Computed values

Compound & Symmetry & Functional & Remark & Bulk over shear modulus & Longitudinal sound speed [km/s] & Transverse sound speed [km/s] & Mean sound speed [km/s] & Debye temperature [K] & Minimum lattice thermal conductivity [W/(m K)] & experimental value \\
\hline
manganostibite (AsMn$_{7}$O$_{12}$Sb) & - & r2SCAN+U & - & 2.81 & 6.31 & 3.10 & 3.48 & 450 & 1.3 & - \\
Ca$_{2}$P$_{2}$Pd$_{5}$ & P4/mmm & DFT (r2SCAN) & metallic, and in good metals electrons carry most of the heat & 2.39 & 4.98 & 2.58 & 2.89 & 337 & 0.87 & - \\
Au4Zn3Ga & I4/mmm & DFT (r2SCAN) & metallic, and in good metals electrons carry most of the heat & 7.62 & 3.31 & 1.11 & 1.26 & 149 & 0.49 & - \\
benitoite-type BaO$_{9}$Si$_{3}$Ti & - & DFT (r2SCAN) & - & 1.95 & 7.44 & 4.10 & 4.57 & 573 & 1.5 & - \\
Ca2PtSn3 & Cm & DFT (r2SCAN) & metallic, and in good metals electrons carry most of the heat & 2.50 & 3.66 & 1.87 & 2.10 & 213 & 0.48 & - \\
O$_{2}$V & P4/ncc & r2SCAN+U & - & 2.95 & 7.63 & 3.68 & 4.14 & 548 & 1.6 & O2V (phase not stated): Debye temperature = 700 K (powder, calorimetric, insulating phase, evaluated at 150 K) \\
Hf$_{2}$S$_{6}$Te & C2/m & r2SCAN+rVV10 & - & 1.71 & 3.45 & 1.98 & 2.20 & 228 & 0.50 & - \\
F$_{5}$SbZn & C2/c & DFT (r2SCAN) & - & 2.66 & 3.71 & 1.86 & 2.08 & 253 & 0.69 & - \\
Ti2PdPtAl2 & P-6m2 & DFT (r2SCAN) & metallic, and in good metals electrons carry most of the heat & 2.77 & 5.36 & 2.64 & 2.97 & 356 & 0.96 & - \\
CoO$_{9}$Sr$_{3}$Ta$_{2}$ & P$\bar{3}$m1 & r2SCAN+U & - & 2.07 & 6.09 & 3.30 & 3.69 & 468 & 1.3 & - \\
AlIn$_{4}$S$_{6}$ & Cc & r2SCAN+rVV10 & metallic, and in good metals electrons carry most of the heat & 2.66 & 3.59 & 1.80 & 2.01 & 204 & 0.46 & - \\
GeMgPt$_{6}$ & P4/mmm & DFT (r2SCAN) & metallic, and in good metals electrons carry most of the heat & 2.82 & 4.31 & 2.12 & 2.38 & 286 & 0.78 & - \\